Computed values

Formula, Symmetry, System, Theory, Result, experiment
Pb2HgO2Br2, C2/m, -, r2SCAN+rVV10, theoretical density 8.33 g/cm³; energy above the convex hull of competing phases -53 meV atom⁻¹; E_coh per atom 3.29 eV/atom, -
BiLuCl6, "P-6, #174", -, r2SCAN+rVV10, theoretical density 5.14 g/cm³; energy above the convex hull of competing phases 34 meV atom⁻¹; E_coh per atom 3.76 eV/atom, -
CoTi4ZrSb2, "I4/mcm, #140", -, DFT-r2SCAN, theoretical density 6.66 g/cm³; E_coh per atom 4.72 eV/atom; DOS at E_F 0.793 per eV per atom, -
B2 ZnAu, -, -, DFT-PBE, theoretical density 13.47 g/cm³; energy above the convex hull of competing phases 8 meV atom⁻¹; E_coh per atom 2.29 eV/atom; DOS at E_F 0.25 per eV per atom, -
Ni2ThB2, "C2/c, #15", NM calculation, DFT-r2SCAN, theoretical density 9.59 g/cm³; E_coh per atom 6.05 eV/atom; DOS at E_F 0.516 per eV per atom, -
Hf5Lu2O13, "P1, #1", -, DFT-PBE, theoretical density 10.08 g/cm³; E_coh per atom 7.52 eV/atom, -
TaAgS3, "Cmcm, #63", -, r2SCAN+rVV10, theoretical density 6.97 g/cm³; energy above the convex hull of competing phases -29 meV atom⁻¹; E_coh per atom 4.96 eV/atom, "TaAgS3 (phase not stated): density = 6.82 g/cm³ (orthorhombic, layered)"
hexagonal MnNiGe, P63/mmc, -, DFT-r2SCAN, theoretical density 7.89 g/cm³; E_coh per atom 4.21 eV/atom; DOS at E_F 0.31 per eV per atom, -
AlPt4Sc, "I4/mmm, #139", -, DFT-r2SCAN, theoretical density 15.33 g/cm³; E_coh per atom 6.15 eV/atom; DOS at E_F 0.301 per eV per atom, -
Cr4Sr3O7, "I4/mmm, #139", -, r2SCAN+U, theoretical density 4.95 g/cm³; energy above the convex hull of competing phases 258 meV atom⁻¹; DOS at E_F 0.33 per eV per atom, -
ordered GdMg0.5Hg0.5, "Fm-3m, #225", -, DFT-r2SCAN, theoretical density 8.39 g/cm³; energy above the convex hull of competing phases 52 meV atom⁻¹; E_coh per atom 2.85 eV/atom; DOS at E_F 0.64 per eV per atom, -
BAl3As4, P-43m, -, DFT-PBEsol, theoretical density 3.983 g/cm³; average nearest-neighbor distance 2.262 angstrom; lattice parameter a 5.465 angstrom, -
GaFeCs2S4, "C2/m, #12", -, DFT-r2SCAN, theoretical density 3.49 g/cm³; energy above the convex hull of competing phases 34 meV atom⁻¹; E_coh per atom 3.73 eV/atom, -
CuLu4Te8, "Pm, #6", -, r2SCAN+rVV10, theoretical density 8.14 g/cm³; energy above the convex hull of competing phases 65 meV atom⁻¹; E_coh per atom 4.41 eV/atom; DOS at E_F 0.08 per eV per atom, -
VO, Cmc21, -, r2SCAN+U+rVV10, theoretical density 5.58 g/cm³; energy above the convex hull of competing phases 43 meV atom⁻¹, VO (Fm-3m): density = 5.6 g/cm³
Cr2B, I4/mcm, -, DFT-PBEsol, theoretical density 6.970 g/cm³; average nearest-neighbor distance 2.154 angstrom; lattice parameter a 5.083 angstrom; unit-cell parameter c 4.234 angstrom; Cr-site bond length averaged over the 15 nearest neighbours 2.500 angstrom, "density = 6.53 g/cm³ (tetragonal), a = 5.18, c = 4.32 Å (CuAl2 type)"